Computed values

[RPBE] Ho2Ni2Al in Immm, (001) surface: RPBE-calculated adsorption energy E_ads for NH = -0.69 eV, RPBE-calculated adsorption energy E_ads for NH2 = -1.30 eV, RPBE adsorption energy difference (NH minus NH2) = 0.60 eV